Simulation summary

| Compound | Symmetry | Method | Computed E<sub>g</sub>^dir [eV] |
|---|---|---|---|
| TlBi<sub>2</sub>InTe<sub>4</sub> | R-3m, No. 166 | HSE06 hybrid DFT | 0.24 |